First-principles data

Formula & Symmetry & Case & Functional & Remark & Result \\
\hline
ZrAl2 (zirconium dialuminide) & P6/mmm & -3% uniaxial strain along [1-100] & vdW-DF3-opt2 & - & lowest optical phonon frequency at Γ (imaginary shown as negative) 136.8 cm⁻¹ \\
YAgSnTe3 & P2_1/m & - & r²SCAN with spin–orbit coupling & - & r2SCAN+SOC band gap 0.89 eV \\
Zr4Rh3Pd & Pm & - & DFT-r2SCAN & - & Zr 4d contribution to N(EF) in states per eV per Zr atom 1.07; Rh 4d contribution to N(EF) in states per eV per Rh atom 0.30; Pd 4d contribution to N(EF) in states per eV per Pd atom 0.18 \\
Fe5Ge2 & P6_3cm & - & DFT-r2SCAN & - & saturation magnetization 1.68 T; spin polarization at the Fermi level -59 % \\
Cs3LiTh3Te8 & R-3m & - & r²SCAN+rVV10 & - & abs(CQ) for Li 0.010 MHz; highest-frequency Li NQR line 0.005 MHz; thorium electric field gradient (Vzz) 16.1 ×10²¹ V/m²; electric field gradient asymmetry η at the thorium nucleus 0.07; abs(CQ) for Th 1207 MHz; highest-frequency Th NQR line 362 MHz \\
Ca2NiAsN & P4/mmm & - & DFT-HSE06 & - & computed band-gap energy 0.0 eV \\
Li2Sr8B20O36(B2O5)(OH)2 & P-1 & - & DFT-HSE06 & - & computed band-gap energy 6.1 eV \\
hexagonal zirconium monoxide & - & - & DFT-r2SCAN & metallic, and in good metals electrons carry most of the heat & B/G 1.66; longitudinal speed of sound 7.41 km/s; shear wave velocity 4.28 km/s; average elastic wave velocity vm 4.76 km/s; ΘD 604 K; amorphous limit of the lattice thermal conductivity 1.6 W/m·K \\